Simulation summary

With PBE, we obtain for orthorhombic Eu3Ga8 (Immm) a volume of the conventional unit cell (22 atoms) of 491.5 Å³.
Calculations on orthorhombic Co6HfSi6TiZr (Fmm2) with r2SCAN yield a volume of the conventional unit cell (Z = 4) of 778.8 Å³.
With LDA, we obtain for hexagonal N2NbTi (P-6m2) a volume of the conventional unit cell of 39.61 Å³, a number of atoms in the cell of 4 and a volume per atom of 9.902 Å³.
With HSEsol+SOC, we obtain for tetragonal InPt3 (I4/mmm) a volume of the conventional unit cell of 252.0 Å³ and a number of formula units Z of 4.
Calculations on orthorhombic B4IrNi3Tm (Pmn21) with PBE yield a volume of the conventional unit cell of 187.9 Å³, a number of formula units Z of 2 and a volume per atom of 10.44 Å³.
With EAM (force field), we obtain for rhombohedral Co3Ni3Pt2 (R-3m) a volume of the conventional unit cell (hexagonal axes) of 276.0 Å³ and a number of formula units Z of 3.
With r2SCAN+rVV10, we obtain for orthorhombic BeCl4Ge (Cmcm) a volume of the conventional unit cell of 575.5 Å³, a number of formula units Z of 4 and a volume per atom of 23.98 Å³.
With OFR2, we obtain for trigonal molybdenum hemicarbide (P-3m1) a volume of the conventional unit cell (3 atoms) of 37.22 Å³ and a volume per atom of 12.41 Å³.
With PET-OMat-S (machine-learned potential), we obtain for CuCrAsI (R3m) a volume of the conventional unit cell (hexagonal axes) of 272.5 Å³ and a number of formula units Z of 3.
Calculations on monoclinic AsTe2 (C2/m) with PET-OMAD-S+D3(BJ) (machine-learned potential) yield a volume of the conventional unit cell of 644.8 Å³, a number of formula units Z of 8 and a volume per atom of 26.87 Å³.
With HSE06, we obtain for AuAlO2 (R-3m) a volume of the conventional unit cell (hexagonal axes, Z = 3) of 133.4 Å³ and a volume per atom of 11.12 Å³.
Calculations on orthorhombic Al3As2P (Cmc21) with r2SCAN+D3(BJ)-ATM yield a volume of the conventional unit cell (Z = 4) of 524.2 Å³ and a volume per atom of 21.84 Å³.
With MACE-MPA-0+D3(BJ) (machine-learned potential), we obtain for monoclinic Ga5InS2Se4 (Cm) a volume of the conventional unit cell of 590.5 Å³ and a number of atoms in the cell of 24.
Calculations on tetragonal Ga2La2Sn (P4/mbm) with r2SCAN yield a volume of the conventional unit cell of 264.0 Å³, a number of atoms in the cell of 10 and a volume per atom of 26.40 Å³.
Calculations on tetragonal AuHf (P4/mmm) with N12 yield a volume of the conventional unit cell (2 atoms) of 37.47 Å³.
With HSE06, we obtain for rhombohedral KLuTe2 (R-3m) a volume of the conventional unit cell (hexagonal axes, 12 atoms) of 416.8 Å³.
Calculations on orthorhombic Fe5Mn24 (Fmm2) with r2SCAN yield a volume of the conventional unit cell of 1586 Å³ and a number of atoms in the cell of 116.
With r2SCAN+rVV10, we obtain for monoclinic Se12Ta7 (C2/m) a volume of the conventional unit cell of 801.0 Å³ and a number of atoms in the cell of 38.
Calculations on tetragonal Pd8Re (I4/mmm) with r2SCAN+rVV10 yield a volume of the conventional unit cell of 262.8 Å³ and a number of atoms in the cell of 18.
Calculations on trigonal F6LiMnSc (P-31c) with r2SCAN+U yield a volume of the conventional unit cell (Z = 2) of 213.1 Å³.
With r2SCAN, we obtain for tetragonal GeTaW2 (P42/n) a volume of the conventional unit cell (Z = 8) of 513.3 Å³.
With PET-OMat-S (machine-learned potential), we obtain for tetragonal CoCuFe2 (I4/mmm) a volume of the conventional unit cell of 368.4 Å³ and a number of formula units Z of 8.
With r2SCAN+D3(BJ), we obtain for monoclinic SSe2TeW2 (Cm) a volume of the conventional unit cell of 254.8 Å³, a number of formula units Z of 2 and a volume per atom of 21.23 Å³.
Calculations on hexagonal HfPo2 (P63mc) with r2SCAN+D4 yield a volume of the conventional unit cell (Z = 2) of 205.1 Å³.